First-principles data

Compound  Symmetry  Theory  Average high-frequency dielectric constant ε∞
CsPb(CO3)F  P-6m2  DFT-r2SCAN  3.16
tetragonal Sr4Al6CrO16  I-4m2  DFT-r2SCAN  2.64